At the HSE06 + SOC level, NbO2 (space group I41/a) shows a σ/τ (undoped, 900 K) of 0.0082 ×10¹⁸ per Ω m s.

According to HSE06, ErAgGe (space group P-62m) has a σ/τ (undoped, 300 K) of 37 ×10¹⁸ per Ω m s, a σ/τ (undoped, 600 K) of 40 ×10¹⁸ per Ω m s and a σ/τ (undoped, 900 K) of 44 ×10¹⁸ per Ω m s.